DFT results

| crystal | space group | method | remark | total magnetic moment [μB/formula unit] |
|---|---|---|---|---|
| Al4Co5Mn | R-3m, No. 166 | r²SCAN | the magnetic order is undecided | 0.00 |